Simulation summary

PBE gives potassium trifluoroargentate(II) in No. 140 a cell volume of 337.6 Å³ and a number of formula units Z of 4.
r2SCAN gives CaAu6In in Pm-3 a unit-cell volume of 156.5 Å³ and a number of atoms in the cell of 8.
LDA gives Ba2CdWO6 in I4/m a conventional cell volume (20 atoms) of 279.1 Å³.
r2SCAN+D3(BJ)-ATM+SOC predicts that In₄N₂PAs in No. 82 has a conventional cell volume (16 atoms) of 325.6 Å³ and a volume per atom of 20.35 Å³.
PBEsol predicts that CuScGeS₄ in No. 82 has a volume of the conventional unit cell of 307.3 Å³ and a number of formula units Z of 2.
r2SCAN+D3(BJ) predicts that TlNbSe₂Te₂ in No. 187 has a conventional cell volume of 154.4 Å³ and a number of atoms in the cell of 6.
PBEsol predicts that Pb₂Sn₂STe₃ in No. 99 has a conventional cell volume (8 atoms) of 246.9 Å³.
WC predicts that NiAs-type scandium monotelluride in No. 194 has a volume of the unit cell of 98.30 Å³ and a number of atoms in the cell of 4.
PET-OMAD-S (machine-learned potential) gives Zr₄Ti₄SiGe₃ in No. 107 a unit cell volume (24 atoms) of 421.2 Å³ and a volume per atom of 17.55 Å³.
HSE06+D3(BJ) predicts that NbSe₂IBr in No. 2 has a volume of the unit cell of 261.0 Å³ and a number of atoms in the cell of 10.
r2SCAN predicts that LiPdBe₂ in No. 216 has a unit cell volume of 168.8 Å³, a number of atoms in the cell of 16 and a volume per atom of 10.55 Å³.
r2SCAN predicts that LiLuTl₆ in No. 225 has a volume of the conventional unit cell (Z = 4) of 833.9 Å³.
r2SCAN gives SrLaAgZn in Pm a unit cell volume of 118.4 Å³, a number of formula units Z of 1 and a volume per atom of 29.59 Å³.
r2SCAN+rVV10 gives CsMg₃CdBi₃ in No. 25 a cell volume (Z = 1) of 264.5 Å³.
r2SCAN predicts that Tm₂NiAs₂ in No. 194 has a unit-cell volume (10 atoms) of 196.6 Å³.
r2SCAN predicts that CsHfO(BO₃) in No. 189 has a conventional cell volume of 309.8 Å³ and a number of atoms in the cell of 21.
r2SCAN gives fergusonite lutetium niobate in No. 15 a cell volume V of 284.6 Å³ and a number of atoms in the cell of 24.
PBE predicts that HfLu in No. 187 has a cell volume V (2 atoms) of 50.31 Å³.
LDA gives D022 vanadium trialuminide a unit cell volume of 112.5 Å³ and a number of formula units Z of 2.
r2SCAN predicts that Ba2LaAg3O7 in Pmmm has a conventional cell volume (13 atoms) of 205.9 Å³.
PBE predicts that NaGeP in No. 160 has a volume of the unit cell (hexagonal axes, 9 atoms) of 202.2 Å³ and a volume per atom of 22.47 Å³.
MACE-MPA-0 (machine-learned potential) predicts that copper metavanadate in No. 2 has a unit cell volume of 121.5 Å³ and a number of formula units Z of 1.
r2SCAN predicts that ThCu₂Ge₂ in No. 129 has a unit cell volume (10 atoms) of 175.7 Å³ and a volume per atom of 17.57 Å³.
r2SCAN predicts that ScInGaAl₃P₆ in No. 143 has a unit cell volume (Z = 1) of 266.8 Å³.
SOGGA predicts that ZnFeIr₂ in No. 225 has a unit cell volume of 210.1 Å³ and a number of atoms in the cell of 16.
r2SCAN gives In₄Ni₄Bi₃Sb in No. 215 a volume of the conventional unit cell (12 atoms) of 255.7 Å³.
r2SCAN gives KNiO2 in P41212 a unit cell volume of 242.1 Å³, a number of atoms in the cell of 16 and a volume per atom of 15.13 Å³.
HSE06 gives CdZn3TeSe3 in Pm a unit cell volume of 207.5 Å³ and a number of formula units Z of 1.
MS1 gives TiNiSb in F-43m a unit cell volume of 204.7 Å³ and a number of atoms in the cell of 12.
PBE0 gives aluminium oxyhydroxide in No. 8 a unit cell volume of 173.8 Å³ and a number of formula units Z of 6.
PET-OMat-S (machine-learned potential) predicts that BeZnSi₂SbP₃ in No. 1 has a volume of the conventional unit cell (Z = 1) of 159.4 Å³.
r2SCAN+U+rVV10 gives Li₂V₄O₁₁ in No. 12 a unit cell volume (Z = 4) of 1017 Å³.